r²SCAN+rVV10 run on CaZnSe2 (No. 31) finished: unit-cell volume = 189.9 Å³, number of atoms in the cell = 8, volume per atom = 23.74 Å³
rVV10 run on Nb2WSe4S2 (No. 8) finished: cell volume (18 atoms) = 390.6 Å³, volume per atom = 21.70 Å³
DFT (r2SCAN) run on CaGa5Si3 (P21/m) finished: unit cell volume = 1470 Å³, number of atoms in the cell = 72
HISS run on scandium orthotantalate (No. 65) finished: cell volume V (Z = 2) = 140.8 Å³
DFT-PBEsol run on Cr3IrN (No. 221) finished: unit cell volume (5 atoms) = 53.57 Å³
r²SCAN+rVV10 run on HgBe2Te3 (No. 31) finished: unit cell volume = 621.1 Å³, number of formula units Z = 4
PET-MAD-S 1.6 (machine-learned potential) run on Cu2InAlS4 (No. 82) finished: unit cell volume (16 atoms) = 316.0 Å³
vdW-DF3-opt2 run on russellite bismuth tungsten oxide finished: unit cell volume (Z = 4) = 492.5 Å³
DFT (r2SCAN) run on Mg5TiAl2 (C222) finished: unit cell volume = 316.5 Å³, number of formula units Z = 2, volume per atom = 19.78 Å³
DFT-PBEsol run on Zr2CuGa3 (No. 166) finished: cell volume (hexagonal axes, Z = 3) = 289.5 Å³
DFT-PBEsol run on Co3Cu7 (No. 8) finished: unit-cell volume = 221.3 Å³, number of atoms in the cell = 20
DFT-PBEsol run on Zn5S3TeSe (No. 1) finished: cell volume = 213.6 Å³, number of formula units Z = 1, volume per atom = 21.36 Å³
DFT (r2SCAN) run on wurtzite GaAs (P63mc) finished: cell volume V (Z = 2) = 91.00 Å³, volume per atom = 22.75 Å³
rev-vdW-DF2 run on V2Ag (No. 69) finished: unit cell volume (12 atoms) = 174.8 Å³
hybrid DFT (HSE06) run on cadmium monosulfide (No. 160) finished: volume of the unit cell (hexagonal axes, 30 atoms) = 766.4 Å³
GFN1-xTB (tight binding) run on Ga2Al2SbAs3 (No. 38) finished: cell volume V (16 atoms) = 382.5 Å³, volume per atom = 23.91 Å³